Simulation summary

compound & space group & theory & result \\
\hline
orthorhombic titanium gallium boride (Ti2GaB2) & Cmmm & r2SCAN & Ti 3d projected DOS at the Fermi level (states/eV per Ti atom) 0.66; Ga 4s projected DOS at the Fermi level (states/eV per Ga atom) 0.007; Ga 4p projected DOS at the Fermi level (states/eV per Ga atom) 0.12; B 2p projected DOS at the Fermi level (states/eV per B atom) 0.048 \\
Sc8CoIn3 & P63mc & r2SCAN & Sc 3d projected DOS at the Fermi level (states/eV per Sc atom) 0.24; Co 3d projected DOS at the Fermi level (states/eV per Co atom) 0.11; In 5s projected DOS at the Fermi level (states/eV per In atom) 0.004; In 5p projected DOS at the Fermi level (states/eV per In atom) 0.065 \\
tetragonal Sc-Mn-Pt compound ScMn2Pt9 & P4/mmm & r2SCAN & Sc 3d projected DOS at the Fermi level (states/eV per Sc atom) 0.21; Mn 3d projected DOS at the Fermi level (states/eV per Mn atom) 0.22; Pt 5d projected DOS at the Fermi level (states/eV per Pt atom) 0.83 \\
orthorhombic Y-Ag-Al compound Y3Ag5Al6 & Immm & r2SCAN & Y 4d projected DOS at the Fermi level (states/eV per Y atom) 0.81; Ag 4d projected DOS at the Fermi level (states/eV per Ag atom) 0.069; Al 3p projected DOS at the Fermi level (states/eV per Al atom) 0.32 \\
cubic Ba6Bi2NS & Fm-3m & r2SCAN+rVV10 & Ba 5d projected DOS at the Fermi level (states/eV per Ba atom) 0.70; Bi 6s projected DOS at the Fermi level (states/eV per Bi atom) 0.025; Bi 6p projected DOS at the Fermi level (states/eV per Bi atom) 0.044; N 2p projected DOS at the Fermi level (states/eV per N atom) 0.023; S 3p projected DOS at the Fermi level (states/eV per S atom) 0.013 \\
hexagonal Sr-Ca-Al-Sn compound Sr3Ca2Al5Sn & P-6m2 & r2SCAN & Sr 4d projected DOS at the Fermi level (states/eV per Sr atom) 0.39; Ca 3d projected DOS at the Fermi level (states/eV per Ca atom) 0.19; Al 3p projected DOS at the Fermi level (states/eV per Al atom) 0.34; Sn 5s projected DOS at the Fermi level (states/eV per Sn atom) 0.010; Sn 5p projected DOS at the Fermi level (states/eV per Sn atom) 0.45 \\
CaIr2As2 & P4/nmm & r2SCAN & Ca 3d projected DOS at the Fermi level (states/eV per Ca atom) 0.24; Ir 5d projected DOS at the Fermi level (states/eV per Ir atom) 0.37; As 4s projected DOS at the Fermi level (states/eV per As atom) 0.044; As 4p projected DOS at the Fermi level (states/eV per As atom) 0.25 \\
La4RhSi & C2/c & r2SCAN & La 5d projected DOS at the Fermi level (states/eV per La atom) 0.76; La 4f projected DOS at the Fermi level (states/eV per La atom) 0.083; Rh 4d projected DOS at the Fermi level (states/eV per Rh atom) 0.22; Si 3p projected DOS at the Fermi level (states/eV per Si atom) 0.24 \\
rock-salt lanthanum antimonide & Fm-3m & r2SCAN+rVV10 & La 5d projected DOS at the Fermi level (states/eV per La atom) 0.059; La 4f projected DOS at the Fermi level (states/eV per La atom) 0.018; Sb 5s projected DOS at the Fermi level (states/eV per Sb atom) 0.00; Sb 5p projected DOS at the Fermi level (states/eV per Sb atom) 0.064 \\
monoclinic Ti-Ta-Nb compound Ti3Ta4Nb4 & C2/m & r2SCAN & Ti 3d projected DOS at the Fermi level (states/eV per Ti atom) 1.51; Ta 5d projected DOS at the Fermi level (states/eV per Ta atom) 1.06; Nb 4d projected DOS at the Fermi level (states/eV per Nb atom) 1.17 \\
Sc2TaIr5B2 & P4/mbm & r2SCAN & Sc 3d projected DOS at the Fermi level (states/eV per Sc atom) 0.18; Ta 5d projected DOS at the Fermi level (states/eV per Ta atom) 0.36; Ir 5d projected DOS at the Fermi level (states/eV per Ir atom) 0.25; B 2p projected DOS at the Fermi level (states/eV per B atom) 0.13 \\
tetragonal calcium silver arsenide (CaAg2As2) & I4/mmm & r2SCAN & Ca 3d projected DOS at the Fermi level (states/eV per Ca atom) 0.30; Ag 4d projected DOS at the Fermi level (states/eV per Ag atom) 0.065; As 4s projected DOS at the Fermi level (states/eV per As atom) 0.061; As 4p projected DOS at the Fermi level (states/eV per As atom) 0.52 \\
tetragonal Ti-Nb compound Ti3Nb & I4/mmm & r2SCAN & Ti 3d projected DOS at the Fermi level (states/eV per Ti atom) 1.00; Nb 4d projected DOS at the Fermi level (states/eV per Nb atom) 0.86 \\
tetragonal Y-Pd-Ga compound Y2Pd5Ga & I4mm & r2SCAN & Y 4d projected DOS at the Fermi level (states/eV per Y atom) 0.27; Pd 4d projected DOS at the Fermi level (states/eV per Pd atom) 0.13; Ga 4s projected DOS at the Fermi level (states/eV per Ga atom) 0.088; Ga 4p projected DOS at the Fermi level (states/eV per Ga atom) 0.47 \\
hexagonal Co-In-Sn compound Co3InSn5 & P6/mmm & r2SCAN & Co 3d projected DOS at the Fermi level (states/eV per Co atom) 0.85; In 5s projected DOS at the Fermi level (states/eV per In atom) 0.065; In 5p projected DOS at the Fermi level (states/eV per In atom) 0.68; Sn 5s projected DOS at the Fermi level (states/eV per Sn atom) 0.10; Sn 5p projected DOS at the Fermi level (states/eV per Sn atom) 0.32 \\
tetragonal Cr-Pt-Ga compound CrPt12Ga3 & P4/mmm & r2SCAN & Cr 3d projected DOS at the Fermi level (states/eV per Cr atom) 2.70; Pt 5d projected DOS at the Fermi level (states/eV per Pt atom) 0.89; Ga 4s projected DOS at the Fermi level (states/eV per Ga atom) 0.049; Ga 4p projected DOS at the Fermi level (states/eV per Ga atom) 0.085 \\
ScRh2Pt & P4/mmm & r2SCAN & Sc 3d projected DOS at the Fermi level (states/eV per Sc atom) 0.46; Rh 4d projected DOS at the Fermi level (states/eV per Rh atom) 0.80; Pt 5d projected DOS at the Fermi level (states/eV per Pt atom) 0.40 \\
trigonal Ta-Mo-Zn compound Ta3MoZn8 & P3m1 & r2SCAN & Ta 5d projected DOS at the Fermi level (states/eV per Ta atom) 0.74; Mo 4d projected DOS at the Fermi level (states/eV per Mo atom) 0.85; Zn 3d projected DOS at the Fermi level (states/eV per Zn atom) 0.017 \\
tetragonal calcium iridium carbide (Ca2IrC) & P4/mmm & r2SCAN & Ca 3d projected DOS at the Fermi level (states/eV per Ca atom) 0.38; Ir 5d projected DOS at the Fermi level (states/eV per Ir atom) 0.29; C 2p projected DOS at the Fermi level (states/eV per C atom) 0.21 \\
Au3GaSi & Cmcm & r2SCAN & Au 5d projected DOS at the Fermi level (states/eV per Au atom) 0.10; Ga 4s projected DOS at the Fermi level (states/eV per Ga atom) 0.13; Ga 4p projected DOS at the Fermi level (states/eV per Ga atom) 0.51; Si 3p projected DOS at the Fermi level (states/eV per Si atom) 0.64 \\
cubic Hf-Mn compound Hf2Mn & Fd-3m & r2SCAN & Hf 5d projected DOS at the Fermi level (states/eV per Hf atom) 0.56; Mn 3d projected DOS at the Fermi level (states/eV per Mn atom) 0.62 \\
tetragonal europium germanide (Eu5Ge3) & I4/mcm & r2SCAN & Eu 5d projected DOS at the Fermi level (states/eV per Eu atom) 0.30; Eu 4f projected DOS at the Fermi level (states/eV per Eu atom) 0.97; Ge 4s projected DOS at the Fermi level (states/eV per Ge atom) 0.007; Ge 4p projected DOS at the Fermi level (states/eV per Ge atom) 0.38 \\
LaRuZn4 & Cmmm & r2SCAN & La 5d projected DOS at the Fermi level (states/eV per La atom) 0.59; La 4f projected DOS at the Fermi level (states/eV per La atom) 0.17; Ru 4d projected DOS at the Fermi level (states/eV per Ru atom) 0.83; Zn 3d projected DOS at the Fermi level (states/eV per Zn atom) 0.006 \\
La3PdAg2In3 & P-62m & r2SCAN & La 5d projected DOS at the Fermi level (states/eV per La atom) 0.96; La 4f projected DOS at the Fermi level (states/eV per La atom) 0.092; Pd 4d projected DOS at the Fermi level (states/eV per Pd atom) 0.16; Ag 4d projected DOS at the Fermi level (states/eV per Ag atom) 0.050; In 5s projected DOS at the Fermi level (states/eV per In atom) 0.024; In 5p projected DOS at the Fermi level (states/eV per In atom) 0.56 \\
monoclinic Y6Bi3Sb2Se & C2/m & r2SCAN+rVV10 & Y 4d projected DOS at the Fermi level (states/eV per Y atom) 0.31; Bi 6s projected DOS at the Fermi level (states/eV per Bi atom) 0.001; Bi 6p projected DOS at the Fermi level (states/eV per Bi atom) 0.070; Sb 5s projected DOS at the Fermi level (states/eV per Sb atom) 0.002; Sb 5p projected DOS at the Fermi level (states/eV per Sb atom) 0.061; Se 4p projected DOS at the Fermi level (states/eV per Se atom) 0.035 \\
monoclinic actinium magnesium rhodium oxide (Ac2MgRhO6) & P2_1/c & r2SCAN & Rh 4d projected DOS at the Fermi level (states/eV per Rh atom) 0.92; Ac 6d projected DOS at the Fermi level (states/eV per Ac atom) 0.029; Ac 5f projected DOS at the Fermi level (states/eV per Ac atom) 0.011; O 2p projected DOS at the Fermi level (states/eV per O atom) 0.11 \\
Ti2Mo4Ga3C3 & C2/c & r2SCAN & Ti 3d projected DOS at the Fermi level (states/eV per Ti atom) 0.57; Mo 4d projected DOS at the Fermi level (states/eV per Mo atom) 0.82; Ga 4s projected DOS at the Fermi level (states/eV per Ga atom) 0.041; Ga 4p projected DOS at the Fermi level (states/eV per Ga atom) 0.13; C 2p projected DOS at the Fermi level (states/eV per C atom) 0.080 \\
rhombohedral Mg-Hf-Co compound Mg2HfCo9 & R-3m & r2SCAN & Hf 5d projected DOS at the Fermi level (states/eV per Hf atom) 0.84; Co 3d projected DOS at the Fermi level (states/eV per Co atom) 0.92 \\
TiVCr & Amm2 & r2SCAN & Ti 3d projected DOS at the Fermi level (states/eV per Ti atom) 1.36; V 3d projected DOS at the Fermi level (states/eV per V atom) 0.99; Cr 3d projected DOS at the Fermi level (states/eV per Cr atom) 0.81 \\
VPd6Cu5 & Cmmm & r2SCAN & V 3d projected DOS at the Fermi level (states/eV per V atom) 1.66; Pd 4d projected DOS at the Fermi level (states/eV per Pd atom) 0.30; Cu 3d projected DOS at the Fermi level (states/eV per Cu atom) 0.16 \\
LaZnAl2 & Pnma & r2SCAN & La 5d projected DOS at the Fermi level (states/eV per La atom) 0.86; La 4f projected DOS at the Fermi level (states/eV per La atom) 0.086; Zn 3d projected DOS at the Fermi level (states/eV per Zn atom) 0.017; Al 3p projected DOS at the Fermi level (states/eV per Al atom) 0.39 \\
tetragonal Y-Sc-Zn compound Y6Sc2Zn & P4_2/mnm & r2SCAN & Y 4d projected DOS at the Fermi level (states/eV per Y atom) 1.12; Sc 3d projected DOS at the Fermi level (states/eV per Sc atom) 1.08; Zn 3d projected DOS at the Fermi level (states/eV per Zn atom) 0.026 \\